First-principles data

| compound | space group | theory | calculated band gap [eV] |
|---|---|---|---|
| BaP10 | Cmc21 | HSE | 1.94 |